First-principles data

r2SCAN predicts that Rb3LaF6 [C2/m] has an electron effective mass of 0.57 electron masses.

r2SCAN predicts that InAlWO6 [P-31c] (+1.2% (11-20) biaxial strain) has an electron effective mass of 0.99 electron masses.

PBEsol predicts that Al6P3As2Sb [Pmm2] has an electron effective mass of 0.30 electron masses.

r2SCAN predicts that MgZnSeTe [R3m] has an electron effective mass of 0.15 electron masses.

r2SCAN gives GaNbO4 [I-4] (remark: doubtful) an electron effective mass of 0.81 electron masses.

r²SCAN+rVV10 predicts that Cs2RbKI4 [P2/m] has an electron effective mass of 0.35 electron masses.

rVV10 predicts that InSbS2 [R3m] (+1.5% (0001) biaxial strain) has an electron effective mass of 0.27 electron masses.

r2SCAN gives aragonite-type BaCO3 an electron effective mass of 0.94 electron masses.

r2SCAN predicts that Cs4KLiGa2F12 [R-3m] has an electron effective mass of 0.50 electron masses.

r²SCAN+U gives Cu2MnCl4 [Cmmm] an electron effective mass of 0.36 electron masses.

r2SCAN gives MgAlO(PO4) [P21/c] an electron effective mass of 0.50 electron masses.

mBJ gives TiSHI [R3m] an electron effective mass of 1.57 electron masses.

r²SCAN+rVV10 gives Cs4Zr6BBr17 [P-421m] an electron effective mass of 22.00 electron masses.

r²SCAN+rVV10 gives Ge4SSeTe2 [Pm] an electron effective mass of 0.22 electron masses.

BEEF-vdW gives KNaPH [P3m1] (+1.5% uniaxial strain along [11-20]) an electron effective mass of 0.26 electron masses.

r²SCAN+rVV10 gives Cd3Te2Se [Cc] an electron effective mass of 0.10 electron masses.

r²SCAN+rVV10 gives KPaSe2S [P4/mmm] an electron effective mass of 4.70 electron masses.

r²SCAN+U+rVV10 predicts that ordered TiI0.5Cl1.5 [Pmn21] has an electron effective mass of 6.70 electron masses.

SG4 predicts that Ca2MgO3 [P-3m1] has an electron effective mass of 0.66 electron masses.

r²SCAN+rVV10 gives C13H10BrN3O2 [P-1] an electron effective mass of 7.00 electron masses.

r2SCAN gives Y2O3 [P21/m] an electron effective mass of 1.50 electron masses.

r2SCAN gives BiCuOSe [P4/nmm] an electron effective mass of 0.29 electron masses.

r2SCAN predicts that SrCuCrSe3 [P21/m] has an electron effective mass of 2.40 electron masses.

r²SCAN+U+rVV10 predicts that MnPdO4 [C2/m] has an electron effective mass of 1.10 electron masses.